First-principles data

magnesium monosulfide (MgS) (space group P6_3mc); r²SCAN; S_vib at 50 K: 3.8 J/(mol K); S_vib at 100 K: 13.4 J/(mol K); S_vib at 200 K: 34.0 J/(mol K); S_vib at 298 K: 50.4 J/(mol K); S_vib at 600 K: 82.8 J/(mol K); S_vib at 1000 K: 107.8 J/(mol K) [expt.: MgS (Fm-3m): standard entropy = 50.33 J/(mol K) (298.15 K)]
LiUO2(PO4)·4H2O (space group P4/n); r2SCAN+rVV10; S_vib at 50 K: 29 J/(mol K); S_vib at 100 K: 90 J/(mol K); S_vib at 200 K: 212 J/(mol K); S_vib at 298 K: 315 J/(mol K); S_vib at 600 K: 552 J/(mol K); S_vib at 1000 K: 762 J/(mol K)
CuDy3GeS7 (space group P6_3); r²SCAN; S_vib at 50 K: 41 J/(mol K); S_vib at 100 K: 122 J/(mol K); S_vib at 200 K: 266 J/(mol K); S_vib at 298 K: 370 J/(mol K); S_vib at 600 K: 569 J/(mol K); S_vib at 1000 K: 719 J/(mol K)
AsMg2MnO6 (space group P1); r2SCAN+U; S_vib at 50 K: 3 J/(mol K); S_vib at 100 K: 21 J/(mol K); S_vib at 200 K: 83 J/(mol K); S_vib at 298 K: 145 J/(mol K); S_vib at 600 K: 290 J/(mol K); S_vib at 1000 K: 410 J/(mol K)
Ca2LaNbO6 (space group R3); r²SCAN; S_vib at 50 K: 15 J/(mol K); S_vib at 100 K: 53 J/(mol K); S_vib at 200 K: 140 J/(mol K); S_vib at 298 K: 214 J/(mol K); S_vib at 600 K: 369 J/(mol K); S_vib at 1000 K: 491 J/(mol K)
CuTe2 (space group Pa-3); r²SCAN; S_vib at 50 K: 24.9 J/(mol K); S_vib at 100 K: 62.4 J/(mol K); S_vib at 200 K: 109.8 J/(mol K); S_vib at 298 K: 138.6 J/(mol K); S_vib at 600 K: 190.5 J/(mol K); S_vib at 1000 K: 228.6 J/(mol K)
CoDy2O14S2Te2 (space group P-1); r2SCAN+U; S_vib at 50 K: 38 J/(mol K); S_vib at 100 K: 124 J/(mol K); S_vib at 200 K: 290 J/(mol K); S_vib at 298 K: 422 J/(mol K); S_vib at 600 K: 718 J/(mol K); S_vib at 1000 K: 966 J/(mol K)
F2HMn2O3P (space group Pnma); r2SCAN+U; S_vib at 50 K: 10.8 J/(mol K); S_vib at 100 K: 45.0 J/(mol K); S_vib at 200 K: 116.1 J/(mol K); S_vib at 298 K: 173.7 J/(mol K); S_vib at 600 K: 297.9 J/(mol K); S_vib at 1000 K: 400.5 J/(mol K)